Computed values

PBEsol run on Zn₂Si₂PAs₃ in C2, no. 5 finished: lowest zone-center optical phonon frequency (negative if imaginary) = 77.32 1/cm
r²SCAN run on ceria (CeO2) in Fm-3m, -3% biaxial strain in the (110) plane finished: lowest zone-center optical phonon frequency (negative if imaginary) = 273.8 1/cm, relative permittivity ε_r (electronic contribution, averaged over directions) = 6.800, long-wavelength refractive index n_∞ averaged over polarisation directions = 2.608; vs expt.: unstrained CeO2 (Fm-3m): refractive index = 2.42 (at 589 nm); unstrained CeO2 (fluorite, Fm-3m): electronic permittivity = 5.31